First-principles data

Within r²SCAN, Rb3Ca2PaO6 [C2/m] is found to have an electrons per atom (filled shells, Rb 4p) of 5.9, a band centre from the valence band top (filled shells, Rb 4p) of -10.12 eV, an electrons per atom (filled shells, Pa 6d) of 1.7, a band centre from the valence band top (filled shells, Pa 6d) of -2.22 eV, an electrons per atom (filled shells, Pa 5f) of 1.5 and a band centre from the valence band top (filled shells, Pa 5f) of -1.05 eV.
Ti4CoNi7 [P2/m, #10] was studied in GGA-PBEsol, where its volume equals 12.0 Å³/atom.
yttrium sesquisulfide [Fddd, #70] (-2% (001) biaxial strain) was studied in r²SCAN, where its hole mass (harmonic mean over directions) equals 0.725 m_e, its energy relative to the unstrained cell equals 7.303 meV/atom and its mean in-plane stress, positive in tension equals -2.241 GPa.
Within r²SCAN, the (112) Ti3MnB4 surface [Pmmm, #47] is found to have a surface energy of 2.98 J/m2.
Within r²SCAN+rVV10, the 119Sn Mössbauer spectrum of C16H18Br2Sn [P21, #4] is found to have an isomer shift against CaSnO3 or SnO2 (Sn) of 1.58 mm/s, a quadrupole splitting (Sn) of 3.18 mm/s, a field gradient Vzz (Sn) of -37.3 ×10²¹ V/m² and a field gradient's asymmetry (Sn) of 0.42.
Rb2Sn2Ge2O7 [P-3m1, #164] was studied in HSE, where its calculated band gap equals 3.49 eV.
Within r²SCAN+rVV10, Ir(001) on La2O3(0001) (A-type sesquioxide structure) (remark: this method failed a lab check: a work of adhesion's change between two substrates) is found to have a work of separation of 1.65 J/m², a work of adhesion (at most twice the metal's surface energy) of 1.65 J/m² and a contact angle of 122 degrees.
Within GGA-PBEsol, VMoPt4 [Pmmm] (on the lattice of NbMoPt4) is found to have a lowest optical phonon at the zone centre (negative if imaginary) of 68.50 cm⁻¹.